r2SCAN+rVV10 gives amorphous Al$_2$O$_3$-ZrO$_2$ (34.7 mol% ZrO$_2$, balance Al$_2$O$_3$) (remark: a learned potential made the glass; this method failed its lab check; its conductivities tend to be low) a Allen-Feldman thermal conductivity at 300 K of 1.32 W/(m K) and a thermal diffusivity at 300 K of 0.525 mm²/s.
r²SCAN predicts that Sc$_6$C$_3$Se$_2$ (C2/m, #12) has a resistivity times mean free path along worst axis of 46.6 ×10⁻¹⁶ Ω m² and a spin polarisation of current of 13 %.
r2SCAN+rVV10 with HSE06 band edges predicts that the hexagonal GaN(11-20)/rhombohedral Ba$_3$V$_2$O$_8$(0001) heterojunction has a valence offset (film less substrate) of 2.14 eV and a conduction offset (film less substrate) of -0.00529 eV.
r2SCAN+rVV10 predicts that Tl6SeS2 (P31m) has a band centre from the valence band top (filled shells, S 3p) of -2.21 eV.